Calculated properties

Formula, Symmetry, Case, Method, Net moment [μB per atom]
KSrBi, "Pnma, orthorhombic", -, r2SCAN, 0.00
CrZrF6, "I4/mmm, tetragonal", -, r2SCAN+U, 0.00
Sr3Cu2O4Cl2, "I4/mmm, tetragonal", -, r2SCAN+U, 0.00
CsVAs2O7, "C2, monoclinic", "(010) biaxial strain, ε = +3%", HSE06, 0.18
CrGeOS, "R3m, rhombohedral", -, r2SCAN+rVV10, 0.00
Ca12Hf5GeO24, "P-1, triclinic", -, r2SCAN, 0.00
NiFeHTeO6, "P2_1, monoclinic", -, r2SCAN+U, 0.00
YInTe2, "R-3m, rhombohedral", -, r2SCAN+rVV10, 0.00
BaFe4O7, C2/c, -, r2SCAN+U, 0.00
La3YMg, "C2/m, monoclinic", -, r2SCAN, 0.07
Ti3Po2O10, "P-1, triclinic", -, HSE06, 0.00
TiFeCoNi, Pmmm, -, r2SCAN, 0.70